With r2SCAN, we obtain for Cr₂Mo₂V₃ (C2/m) a density of states at the Fermi energy of 0.68 per eV per atom.
Calculations on FrSc5S8 (C2/m) with r2SCAN yield a mean atoms-in-molecules (AIM) charge on Fr of 0.85 e, a mean atoms-in-molecules (AIM) charge on Sc of 1.87 e and a mean atoms-in-molecules (AIM) charge on S of -1.28 e.